Simulation summary

Calculations on orthorhombic Cu$_{2}$OF$_{2}$ [Fddd] with HSE yield a unit-cell volume (40 atoms) of 623.6 Å³ and a volume per atom of 15.59 Å³.